Calculated properties

NbAuAl (space group Cmcm, no. 63); r²SCAN; net magnetization: 0.00 μB per atom
Rb$_3$Lu(PO$_4$)$_2$ (space group P-3, no. 147); r²SCAN; net magnetization: 0.00 μB per atom